First-principles data

[r²SCAN] GaIn3N4 in #31, (100) facet: specific surface energy = 1.59 J m⁻²
[r2SCAN+rVV10] Bi2Mg2La in #164, (01-12) facet: specific surface energy = 0.55 J m⁻²
[r²SCAN] Au3NaO4 in #12, (10-1) facet: specific surface energy = 0.16 J m⁻²
[GGA-PBEsol] TaTiB2N in #156, (01-11) facet: specific surface energy = 3.18 J m⁻²
[r2SCAN+rVV10] CoEr6Te2 in #38, (031) facet: specific surface energy = 1.03 J m⁻²
[r²SCAN] cuprite (Cu2O), (221) facet: specific surface energy = 1.00 J m⁻²
[r2SCAN+U+rVV10] CuN2O6 in #92, (205) facet (remark: may be polar): specific surface energy = 0.15 J m⁻²
[GGA-PBEsol] ZrSc2CsTe2 in #123, (001) facet, alternate slab termination: specific surface energy = 0.50 J m⁻²